Computed values

When YPt2ZnGa in I-4m2, tetragonal is calculated with r²SCAN, the volume is 18 Å³ per atom.
We ran r²SCAN on GaAl2N3 in Imm2, orthorhombic (-0.75% [001] uniaxial strain) and found that its volume is 11 Å³ per atom.
We ran r²SCAN+rVV10 on CsLuSe2 in P63/mmc, hexagonal and found that its volume is 31 Å³ per atom.
We ran r²SCAN on Mn3Rh13 in Amm2, orthorhombic and found that its volume is 14 Å³ per atom.
When ZrTe2 in P63mc, hexagonal (+3.6% [11-20] uniaxial strain) is calculated with rev-vdW-DF2, the volume is 31 Å³ per atom.
We ran r²SCAN+U+rVV10 on CuFeI4 in I-4, tetragonal and found that its volume is 35 Å³ per atom.
When Sm2Os3Zn in P63/mmc is calculated with r²SCAN, the volume is 18 Å³ per atom.
We ran PBEsol on SrIr2O6 in P-31m, trigonal (+1.5% [0001] uniaxial strain) and found that its volume is 14 Å³ per atom.